DFT results

BiAs3Te6 [R3m] | HSE06+D3 | total magnetic moment: 0.00 μB per formula unit
Eu5Pd2 [C2/c] | r2SCAN meta-GGA | total magnetic moment: 36.71 μB/formula unit
HfCo3B2 [P6/mmm] | r2SCAN meta-GGA | net moment per formula unit: 0.00 μB
NbRh3Bi12 [R-3] | r2SCAN meta-GGA | net magnetic moment: 0.00 μB per formula unit